First-principles data

InGaAl2BSb5 in Cm | PBEsol | mean atomic volume 27.5 Å³ per atom
Cu3Si4 in I4/mmm | r²SCAN | calculated density 5.329 g/cc | average nearest-neighbor distance 2.382 angstrom | unit-cell parameter a 3.348 angstrom | unit cell dimension c 16.85 angstrom | d_avg (Cu site to first-shell neighbours) 2.770 angstrom
C₂₄H₄₄Cu₂O₁₀ in P-1, No. 2 | r2SCAN+rVV10 | energy above the ground-state hull 121 meV/atom | cohesive energy 4.43 eV per atom | calculated density 1.42 g/cc
AlAsO₃ (aluminum arsenite) in R-3, No. 148 | HSE06 | calculated bandgap 5.11 eV
Ag₇Zn₂Al₃ in P2/m, No. 10 | r²SCAN | mean atoms-in-molecules (AIM) basin volume for Ag 18.7 Å3 | mean atoms-in-molecules (AIM) basin volume for Zn 15.0 Å3 | mean atoms-in-molecules (AIM) basin volume for Al 12.8 Å3
Sr₂Ag₆ZnGa in C2/m, No. 12 | r²SCAN | strontium 4d density of states at the Fermi energy per eV per strontium atom 0.59 | silver 4d density of states at the Fermi energy per eV per silver atom 0.047 | zinc 3d density of states at the Fermi energy per eV per zinc atom 0.006 | gallium 4s density of states at the Fermi energy per eV per gallium atom 0.063 | gallium 4p density of states at the Fermi energy per eV per gallium atom 0.81
LaAu₄In₃ in R-3m, No. 166 | r²SCAN | reflectivity at 450 nm 69 % | reflectivity at 550 nm 64 % | reflectivity at 633 nm 66 % | reflectivity at 650 nm 66 %
TlBa₃RhO₆ in R-3c, No. 167 | r2SCAN shifted to the HSE06 gap | calculated energy difference ΔE (absorption onset minus band gap) 0.69 eV | direct-transition absorption onset at α = 10 × 10⁴ cm⁻¹ 2.82 eV | absorption coefficient at 589 nm from direct transitions 0.00 per μm | photovoltaic efficiency limit of a 0.5 μm film from direct optical transitions 7.5 %
LuTaN₂O in Ima2, No. 46 | PBEsol | lowest zone-center optical phonon frequency (negative if imaginary) 67.02 cm^-1 | mean clamped-ion dielectric constant 10.34 | isotropically averaged refractive index n(λ → ∞) 3.216
TiFe3PtNi in Amm2 | PBEsol (remark: doubtful) | calculated density 10.64 g/cc | average nearest-neighbor distance 2.534 angstrom | unit-cell parameter a 3.558 angstrom | lattice constant b 3.609 angstrom | unit cell dimension c 11.41 angstrom | average distance from the Ti site to its 13 nearest neighbors 2.674 angstrom
Ti₈AlGe₂ in C2/m, No. 12 | r²SCAN | formation enthalpy -0.40 eV per atom
Hf₃GeO₈ in P-43m, No. 215, 300 K | r²SCAN | median free path ℓ of the phonons that carry heat 38 nm | median phonon group velocity (heat-carrying modes) 3.1 km/s | median heat-carrier lifetime 10 ps
CsYSnTe₃ in P2₁/m, No. 11, 119Sn Mössbauer parameters | r2SCAN+rVV10 | isomer shift (IS) at the Sn site relative to CaSnO₃ or SnO₂ 2.84 mm/s | quadrupole splitting (QS) at the Sn site 0.78 mm/s | Sn-site Vzz -9.13 ×10²¹ V/m² | tin electric field gradient (EFG) asymmetry parameter 0.41
NiAs on AlN(10-10) | r2SCAN with HSE06 band edges (remark: this method failed its lab check) | φBn 3.01 eV | φBp 2.60 eV
PbCoF₄ in I4₁/a, No. 88 | r2SCAN+U | energy above the ground-state hull 44 meV/atom | calculated density 6.36 g/cc | formation energy with SOC -2.357 eV per atom
CaMgBi in I4/mmm, No. 139 | r2SCAN+rVV10 | real dielectric function ε1(633 nm) 13 | imaginary part of the dielectric constant at a wavelength of 633 nm 15
TaRu contact to InAlP₂ (110) | r²SCAN | energy per unit interface area 0.48 J/m^2
HfZrCoCu in Amm2 | r²SCAN | volume scaling exponent of the magnetic moment 3.03 | bulk modulus −V(∂P/∂V) 135 GPa
Mg₃Mo₂O₇ in Cc, No. 9 | r2SCAN+U | calculated Kane energy at the minimum direct band gap 0.14 eV | calculated energy of the absorption threshold above the fundamental gap 0.18 eV | optical birefringence at 589 nm 0.574 | refractive index at 589 nm 1.80
Pm-3m Fe4N(110) on I-42d ZnSiAs2(110) | r2SCAN+rVV10 (remark: this method failed a lab check: work of separation) | work of separation per unit area 2.03 J/m^2
Sr₂AgF₈ in Immm, No. 71 | r²SCAN | Ag-projected mean phonon frequency 202 cm^-1 | Sr-projected mean phonon frequency 126 cm^-1 | F-projected mean phonon frequency 266 cm^-1
Zr2NiAl in P21/m | r²SCAN | occupation n_4d per Zr atom 3.2 | normalized first moment of the occupied Zr 4d projected density of states about EF -2.01 eV | occupation n_3d per Ni atom 8.8 | normalized first moment of the occupied Ni 3d projected density of states about EF -2.29 eV | occupation n_3p per Al atom 2.4 | normalized first moment of the occupied Al 3p projected density of states about EF -2.60 eV
CsCdPdF₅ in Imma, No. 74 | r²SCAN | formation enthalpy -2.25 eV per atom
4H-silicon carbide, Be substituting for Si complexed with P substituting for C | HSE06 | binding energy for Fermi level at the valence band maximum (positive = bound) 1.17 eV | binding energy for Fermi level in the middle of the gap (positive = bound) 1.83 eV | binding energy for Fermi level at the conduction band minimum (positive = bound) 1.83 eV | binding energy for neutral defects (positive = bound) 4.17 eV
Fm-3m HfC(100) on Pm-3m Fe4N(100) | r2SCAN+rVV10 | work of separation per unit area 3.81 J/m^2 | shortest film–substrate distance 2.01 angstrom | work function difference (HfC minus Fe₄N) 0.07 eV
TlPbFe2I8 in P1 | r2SCAN+U+rVV10 | total magnetic moment per atom 0.00 Bohr magnetons per atom
Eu₄OI₆ in P6₃mc, No. 186 | r2SCAN+rVV10 | average Eu Bader charge 1.49 e | average O Bader charge -1.44 e | average I Bader charge -0.75 e
TiZrYN glass (atomic ratio Ti:Zr:Y:N = 55:14:12:19) | r²SCAN (remark: a learned potential made the glass; some cells are partly ordered) | mass density (ρ) 4.98 g/cc
FeV3O8 in Cm | r²SCAN | mean atomic spin moment of iron including its induced spin density 4.61 μB
LuPdAl in P31m, Ni substituting for Pd (6-fold site), 1 in 9 | PBEsol | density of states within about 0.4 eV of the Fermi energy 0.629 states/eV per atom
YScC in P2₁/m, No. 11 | r2SCAN+rVV10 | second-order elastic constant C44 13.2 GPa | second-order elastic constant C55 16.1 GPa | second-order elastic constant C66 62.2 GPa | second-order elastic constant C15 6.0 GPa | second-order elastic constant C25 -8.4 GPa | second-order elastic constant C35 3.0 GPa
Cs2AgFeCl6 in Fm-3m | r2SCAN+U+rVV10 | energy above the ground-state hull 0.0 meV/atom | calculated density 4.03 g/cc